DFT results

With r2SCAN meta-GGA, we obtain for stannite CZGeSe a vibrational free energy at 50 K of 27 meV per atom, a vibrational free energy at 100 K of 23 meV per atom, a vibrational free energy at 200 K of 1 meV per atom, a vibrational free energy at 298 K of -32 meV per atom, a vibrational free energy at 600 K of -176 meV per atom and a vibrational free energy at 1000 K of -427 meV per atom. With r²SCAN+U, we obtain for monoclinic Co3Se4O10Cl2 in C2/m, no. 12 a vibrational free energy at 50 K of 59 meV per atom, a vibrational free energy at 100 K of 57 meV per atom, a vibrational free energy at 200 K of 44 meV per atom, a vibrational free energy at 298 K of 23 meV per atom, a vibrational free energy at 600 K of -80 meV per atom and a vibrational free energy at 1000 K of -271 meV per atom. With r2SCAN meta-GGA, we obtain for MoSBr in F-43m a vibrational free energy at 50 K of 43 meV per atom, a vibrational free energy at 100 K of 40 meV per atom, a vibrational free energy at 200 K of 25 meV per atom, a vibrational free energy at 298 K of 1 meV per atom, a vibrational free energy at 600 K of -114 meV per atom and a vibrational free energy at 1000 K of -324 meV per atom. Calculations on vacancy-ordered double perovskite cesium hexachlorotellurate(IV) with r²SCAN+rVV10 yield a vibrational free energy at 50 K of 21 meV per atom, a vibrational free energy at 100 K of 14 meV per atom, a vibrational free energy at 200 K of -15 meV per atom, a vibrational free energy at 298 K of -55 meV per atom, a vibrational free energy at 600 K of -221 meV per atom and a vibrational free energy at 1000 K of -502 meV per atom.